Simulation summary

iridium monosilicide in Pm-3m by DFT-PBE => unit cell volume 27.08 Å³, number of formula units Z 1
CaMgP₂ in R-3m by DFT-r2SCAN => unit cell volume (hexagonal axes, Z = 3) 247.8 Å³
InGaN2 in P3m1 by DFT-r2SCAN => conventional cell volume 54.03 Å³, number of atoms in the cell 4, volume per atom 13.51 Å³
Ti₃Rh₂CoAl₃ in P-62m by DFT-PBEsol => unit cell volume (9 atoms) 128.8 Å³
Mg8In in I4/mmm by DFT-r2SCAN => volume of the unit cell (18 atoms) 404.8 Å³
Ti₃V₃C₄Si₂ in P3m1 by PET-OMAD-S (machine-learned potential) => conventional cell volume (12 atoms) 131.8 Å³
KCd4P3 in R-3m by r2SCAN+rVV10 => unit cell volume (hexagonal axes) 577.4 Å³, number of atoms in the cell 24, volume per atom 24.06 Å³
W₂Mo₂Se₃Te₅ in P3m1 by rev-vdW-DF2 => volume of the unit cell (12 atoms) 281.6 Å³, volume per atom 23.47 Å³
V₇Co₆ in R-3m by DFT-PBEsol => volume of the unit cell (hexagonal axes, 39 atoms) 449.1 Å³
KNi₂S₂ in I4/mmm by vdW-DF3-opt1 => unit cell volume 171.1 Å³, number of atoms in the cell 10, volume per atom 17.11 Å³
CdB₂ZrO₆ in R-3 by MACE-MPA-0 (machine-learned potential) => unit-cell volume (hexagonal axes, Z = 3) 343.1 Å³, volume per atom 11.44 Å³
In₃AlN₂As₂ in P3m1 by r2SCAN+SOC => cell volume V 159.5 Å³, number of atoms in the cell 8
Cu6SbAsSe8 in Amm2 by PET-OMat-S (machine-learned potential) => cell volume V (32 atoms) 726.1 Å³
Rb2CaBr2I2 in I4/mmm by rSCAN => cell volume V 592.6 Å³, number of formula units Z 2
Al₂PAs in P2₁/m by PET-OMAD-S (machine-learned potential) => cell volume 178.9 Å³, number of formula units Z 2
BaVS3 in Cmc21 by DFT-PBEsol => unit cell volume 416.6 Å³, number of atoms in the cell 20
BaZn₃P₃ in Pm-3n by DFT-r2SCAN => volume of the conventional unit cell (Z = 2) 299.7 Å³
Mo2As3 in P21/m by DFT-r2SCAN => unit cell volume 181.1 Å³, number of atoms in the cell 10
NiPtF₆ in R-3 by DFT-PBEsol => cell volume V (hexagonal axes) 286.0 Å³, number of formula units Z 3
CsAuHgSe2 in Cmme by PET-OMat-S (machine-learned potential) => unit cell volume (Z = 4) 684.0 Å³
K₃AuBr₂ in Immm by BEEF-vdW => volume of the conventional unit cell 479.3 Å³, number of atoms in the cell 12, volume per atom 39.94 Å³
WRu₂Li in Fm-3m by DFT-PBEsol => cell volume V (Z = 4) 213.0 Å³, volume per atom 13.32 Å³
HfZr₄Au in P4/mmm by DFT-HSE06 => cell volume 132.8 Å³, number of formula units Z 1
Mg2ZrMoN4 in P2/m by DFT-PBEsol => volume of the conventional unit cell 83.77 Å³, number of formula units Z 1
VRuPtAu in Pmmm by MACE-MPA-0 (machine-learned potential) => unit cell volume (Z = 1) 59.94 Å³, volume per atom 14.98 Å³
Li₂TcCl₆ in R-3 by r2SCAN+rVV10 => unit-cell volume (hexagonal axes) 570.0 Å³, number of atoms in the cell 27
MnFeAgAl₃ in I4/mmm by DFT-PBEsol => cell volume (Z = 4) 318.3 Å³
Hg3Zn5S5Se3 in P3m1 by DFT-PBEsol => unit cell volume 360.4 Å³, number of atoms in the cell 16
PdCoNi2B4 in Pm by DFT-PBEsol => cell volume V (Z = 1) 67.18 Å³
Na₂In₂SiS₆ in Cc by DFT-r2SCAN => unit cell volume (Z = 4) 1107 Å³
Ba₃SrPt₂I₂ in Pm by DFT-r2SCAN => unit cell volume (8 atoms) 290.6 Å³
Sr2Sb3 in I4/mmm by DFT-r2SCAN => cell volume (Z = 2) 338.8 Å³